Na2FeGe2O6 in Fdd2; PBE+U; volume of the unit cell 1294 Å³; number of atoms in the cell 88
NbCuK2S4 in Fddd; r²SCAN; volume of the unit cell 1698 Å³; number of atoms in the cell 64; volume per atom 26.53 Å³
CuCsAs in C2/m; GGA-PBEsol; volume of the unit cell 359.6 Å³; number of formula units Z 4
InRuCa in Pnma; GGA-PBEsol; volume of the unit cell (12 atoms) 256.0 Å³
alpha-Dy2S3; r²SCAN; volume of the unit cell 428.8 Å³; number of formula units Z 4; volume per atom 21.44 Å³
CuSn3O4 in P4mm; LDA (remark: doubtful); volume of the unit cell (8 atoms) 129.5 Å³
Sr2NiMoO6 in I4/m; r2SCAN+U; volume of the unit cell (20 atoms) 244.0 Å³
AgGaTe2 in I-42d; r2SCAN+rVV10; volume of the unit cell 482.4 Å³; number of atoms in the cell 16; volume per atom 30.15 Å³
Sn4As2Se in P-3m1; r2SCAN+rVV10; volume of the unit cell 527.5 Å³; number of atoms in the cell 21
Cd2SeTe in R3m; Stillinger-Weber (force field); volume of the unit cell (hexagonal axes) 368.7 Å³; number of formula units Z 3
SnCd2Pd3Gd3 in Amm2; GGA-PBEsol; volume of the unit cell (Z = 2) 384.6 Å³
MgInGaSe4 in I-4; r2SCAN+rVV10; volume of the unit cell 369.2 Å³; number of atoms in the cell 14